DFT results

tetragonal CuAlGeTe<sub>4</sub> [#82], free holes
functional: r2SCAN + spin-orbit coupling
remark: The undoped crystal's own electrons and holes change the coefficient by 10 μV/K or more up to 10¹⁸ per cm³ at 300 K, up to 10¹⁹ at 600 K and up to 10²⁰ at 900 K, and the second set's often at heavier doping and lower temperature too. Those values hang on the gap, and on giving electrons and holes the same relaxation time. r2SCAN usually makes a gap too narrow. HSE06 gives these bands a gap of 0.56 eV
S at carrier concentration 1e+18 cm⁻³ and T = 900 K: 27 μV/K
S at carrier concentration 1e+19 cm⁻³ and T = 900 K: 90 μV/K
S at carrier concentration 1e+20 cm⁻³ and T = 900 K: 229 μV/K
S at carrier concentration 1e+21 cm⁻³ and T = 900 K: 113 μV/K

rhombohedral GeAs<sub>2</sub>Se<sub>4</sub> [#166], conduction-band electrons
functional: HSE06 + spin-orbit coupling
S at carrier concentration 1e+18 cm⁻³ and T = 900 K: -250 μV/K
S at carrier concentration 1e+19 cm⁻³ and T = 900 K: -410 μV/K
S at carrier concentration 1e+20 cm⁻³ and T = 900 K: -249 μV/K
S at carrier concentration 1e+21 cm⁻³ and T = 900 K: -135 μV/K